With r2SCAN meta-GGA, we obtain for TiMoN2 in P2_1/m, no. 11 a net magnetic moment of 0.00 μB per formula unit.